compound, space group, theory, result
Sr7CaN4, R3m, DFT (PBEsol), volume per atom 27.9 Å³/atom
Ti3AuIn2, P4/mmm, r2SCAN meta-GGA, "abs. cross section per particle volume (small sphere in water, 400–700 nm) 16 μm²/μm³; abs. cross section per particle volume (small sphere in water, 700–1350 nm) 5.3 μm²/μm³"
K2RbAsBr6, R3, r2SCAN+rVV10, volume per atom 36.4 Å³/atom
Pd12Zr3Mg, P4/mmm, r2SCAN meta-GGA, volume per atom 15.8 Å³/atom